Calculated properties

When the Sr-In-Bi compound Sr$_{2}$InBi$_{2}$ (No. 36) is calculated with r2SCAN+rVV10, the states at the Fermi level is 0.21 per eV per atom.
We ran DFT (r2SCAN) on rubidium thallium zinc fluoride (Rb$_{2}$Tl$_{2}$ZnF$_{6}$) (No. 12) and found that its distance to the next valence band is 0.09 eV.
When a (1 1 0)-oriented surface of Sc-Ni-Zn compound ScNi$_{2}$Zn (No. 123) (thickness t = 11.0 Å) is calculated with DFT (PBEsol), the density of states within about 0.2 eV of the Fermi level is 0.469 states/eV per atom.
We ran PET-OMAD-S (machine-learned potential) on Cd$_{4}$HgS$_{2}$Te$_{2}$Se (No. 8) and found that its shear modulus (Hill average) is 14.30 GPa, its Young's modulus (Hill average) is 39.07 GPa, its highest zone-centre vibration of the computed cell is 281.9 cm⁻¹, its energy of mixing from Cd4HgS2Se3 and Cd4HgS2Te3 in the Cm structure is 0.018 meV/atom, its Poisson's ratio (Hill average) is 0.366 and its longitudinal speed of sound in a polycrystal is 3.356 km/s.
When the Pd (111)/quartz-structured SiO$_{2}$ (0001) interface is calculated with r2SCAN+rVV10 (remark: this method failed a lab check: a work of adhesion's change between two substrates), the work of separation is 0.410 J/m², the work of adhesion (at most twice the metal's surface energy) is 0.414 J/m² and the contact angle is 141 degrees.
We ran DFT (r2SCAN) on the La-Sc-Fe compound LaSc$_{2}$Fe$_{9}$ (No. 166) and found that its magnetisation is 1.23 T and its spin polarisation at Fermi level is -53 %.
When In$_{4}$SbSe$_{3}$ (No. 139) is calculated with the bands' velocities (r2SCAN, with PBEsol's spin-orbit correction), the plasma energy in r2SCAN, with any correction for spin-orbit coupling is 5.43 eV.
We ran DFT (r2SCAN) on Ce2In3Ge3 (P1) and found that its formation energy is -0.4 eV/atom.